Calculations on Ir3Ga3Ge4 in Im-3m with r²SCAN, for the best-conducting or the mean polarisation (remark: above a zero of ε1 at 1.37 eV that is too damped to count) yield an energy of the lowest plasmon for the best-conducting or the mean polarisation of 19.79 eV.

Calculations on tetragonal Sc4Ni4Ge7 in I4/mmm with r²SCAN, for the best-conducting or the mean polarisation (remark: above a zero of ε1 at 0.89 eV that is too damped to count) yield an energy of the lowest plasmon for the best-conducting or the mean polarisation of 17.46 eV.

Calculations on hexagonal PrAu3In2 in P63/mmc (wavelength: 633, thickness: 10) with PBEsol, for the best-conducting or the mean polarisation (remark: above a zero of ε1 at 0.62 eV that is too damped to count) yield an energy of the lowest plasmon for the best-conducting or the mean polarisation of 11.23 eV.

With r²SCAN, for the best-conducting or the mean polarisation, we obtain for cubic Zr3Cu2Zn in Fd-3m an energy of the lowest plasmon for the best-conducting or the mean polarisation of 15.66 eV.

Calculations on tetragonal Cu2MnAlSe4 in I-4 with r²SCAN, for the best-conducting or the mean polarisation yield an energy of the lowest plasmon for the best-conducting or the mean polarisation of 1.27 eV.

Calculations on tetragonal MgTaN2 in I41/amd with r²SCAN, for the best-conducting or the mean polarisation yield an energy of the lowest plasmon for the best-conducting or the mean polarisation of 2.40 eV.